Computed values

| formula | symmetry | theory | remark | mean altermagnetic splitting in HSE06 [eV] |
|---|---|---|---|---|
| tetragonal Y8MnFe4Sc2GaO24 | I4_1 | a test of r2SCAN's magnetic order (no splitting calculated) | not an altermagnet | 0.000 |
| monoclinic Rb3Cr2Se4 | C2/c | a test of r2SCAN+rVV10's magnetic order (no splitting calculated) | not an altermagnet | 0.000 |
| monoclinic (NO2)Cu2F5 | C2/c | HSE06 | - | 0.071 |